Simulation summary

Crystal  Symmetry  Theory  Electron effective mass m* [mₑ]
orthorhombic Ag2SiSe2S  Cmc2_1  vdW-DF2  0.12
monoclinic ordered AgBiS1.5Se0.5  C2  AK13  0.33